DFT results

Within r²SCAN, orthorhombic RhSmGe in #62 is found to have a distance to the convex hull of 0.0 meV/atom, a total DOS at the Fermi energy of 0.50 per eV per atom, a γ_bare of 3.54 mJ/(mol K²) and a density of 9.29 g/cc.
Within PBEsol, rhombohedral Ca2SbI in #166 is found to have a Cp(300 K) of 99.96 J/(mol K), an entropy S at T = 298.15 K of 175.52 J/(mol K) and a direction-averaged n(0) of 2.693.
A two-dimensional crystal of orthorhombic CoTeI in #59 (number of layers: 3) was studied in PBEsol+DMFT, where its γ equals 3.534 mJ/(mol K²).
Within r²SCAN, orthorhombic IrCdBi2O8 in #65 is found to have a distance to the convex hull of 78 meV/atom, a cohesive energy per atom of 3.91 eV atom⁻¹, a total DOS at the Fermi energy of 0.10 per eV per atom, a γ_bare of 2.9 mJ/(mol K²), a density of 8.80 g/cc and an energy of formation including the spin-orbit interaction of -0.881 eV atom⁻¹.
hexagonal CuNi4Ca in #187 was studied in r²SCAN, where its distance to the convex hull equals 0.0 meV/atom, its cohesive energy per atom equals 4.19 eV atom⁻¹, its total DOS at the Fermi energy equals 0.67 per eV per atom, its γ_bare equals 9.48 mJ/(mol K²) and its density equals 6.90 g/cc.
AuAl2 with Zn on 7 of 14 Al sites was studied in r²SCAN, where its relative volume change upon formation from the pure elements equals 13.6 %, its heat of formation (ΔH_form) equals -0.315 eV/atom and its formation energy relative to competing phases equals 0.024 eV/atom.
Within r²SCAN+rVV10, a-HfSiAlOx (Hf:Si:Al = 40:37:23) (remark: a learned potential made the glass) is found to have a vibrational entropy S_vib at 300 K of 2.00 k_B per atom and a phonon zero-point energy of 86.3 meV/atom.
Within r²SCAN, monoclinic GaSc6Te3S2 in #12 is found to have a distance to the convex hull of 44 meV/atom, a cohesive energy per atom of 4.78 eV atom⁻¹, a total DOS at the Fermi energy of 0.48 per eV per atom, a γ_bare of 13.4 mJ/(mol K²), a density of 4.93 g/cc and an energy of formation including the spin-orbit interaction of -1.468 eV atom⁻¹.
orthorhombic Al5Ni2La in #71 was studied in r²SCAN, where its distance to the convex hull equals 0.0 meV/atom, its cohesive energy per atom equals 4.54 eV atom⁻¹, its total DOS at the Fermi energy equals 0.31 per eV per atom, its γ_bare equals 5.92 mJ/(mol K²) and its density equals 4.78 g/cc.
Within PBEsol+DMFT, tetragonal IrCr in #123 is found to have a γ of 6.182 mJ/(mol K²).
Within r²SCAN, trigonal AlSrLiF6 in #163 is found to have a S_vib(50 K) of 17.1 J/(mol K), a S_vib(100 K) of 54.9 J/(mol K), a S_vib(200 K) of 133.2 J/(mol K), a S_vib(298 K) of 199.8 J/(mol K), a S_vib(600 K) of 339.3 J/(mol K) and a S_vib(1000 K) of 450.0 J/(mol K).
Within PBEsol+DMFT, the (010) facet of orthorhombic Al2Ni2CoTi in #65 (d_slab = 18.6 Å) is found to have a γ of 6.804 mJ/(mol K²).